Simulation summary

The Ba_{Hf}–Ba_{Hf} center in monoclinic HfO2 in #14 was studied in DFT-r2SCAN, where its metastable acceptor ionization energy (0/-) equals 1.35 eV and its metastable trap level Et − Ev (3-/4-) equals 1.10 eV.

F on O's site next to N on O's site in rutile GeO2 in P42/mnm was studied in DFT-HSE06 (remark: F_O–N_O(+6) may not be converged; the host may rearrange around F_O–N_O(+6)), where its metastable trap level Et − Ev (6+/5+) equals 0.06 eV and its metastable trap depth Ec − Et (6+/5+) equals 3.68 eV.

The P_{Si}–Mg_{Si} center in β-Si3N4 was studied in DFT-r2SCAN, where its metastable trap level Et − Ev (-/2-) equals 4.96 eV and its metastable trap level Et − Ev (2-/3-) equals 3.61 eV.

F on C's site next to N on C's site in 4H-SiC in P63mc was studied in DFT-HSE06 (remark: F_C–N_C(+4) may not be converged), where its metastable trap level Et − Ev (4+/3+) equals 0.81 eV and its metastable trap depth Ec − Et (4+/3+) equals 2.33 eV.

Within DFT-r2SCAN, the Sr_{Zr}–Ge_{Zr} center in m-ZrO2 (remark: the host may rearrange around Ge_Zr–Sr_Zr(0)) is found to have a metastable acceptor ionization energy (0/-) of 0.77 eV.

Within DFT-r2SCAN, the N_{i}–H_{i} center in wurtzite AlN in #186 (remark: H_i–N_i(-4) may not be converged) is found to have a metastable trap level Et − Ev (3-/4-) of 4.05 eV.

Within DFT-HSE06, Y on Ca's site next to interstitial H in CaF2 in Fm-3m is found to have a metastable trap level Et − Ev (+/0) of 5.01 eV and a metastable donor ionization energy (+/0) of 4.44 eV.

Within DFT-HSE06, the W_{Hf}–Al_{Hf} center in ZrHfO4 in #7 (alloy in an ordered configuration) (remark: some electrons of Al_Hf–W_Hf(-4) may be the host's own; Al_Hf–W_Hf(-4) may not be converged) is found to have a metastable trap level Et − Ev (3-/4-) of 5.15 eV and a metastable trap depth Ec − Et (3-/4-) of 0.44 eV.

Within DFT-r2SCAN, the Sn_{Zn}–S_{O} center in wurtzite ZnO is found to have a metastable trap level Et − Ev (+/0) of 1.41 eV.

Within DFT-HSE06, the V_{O}–Si_{Sc} center in cubic Sc2O3 is found to have a metastable trap level Et − Ev (2-/3-) of 5.03 eV and a metastable trap depth Ec − Et (2-/3-) of 0.66 eV.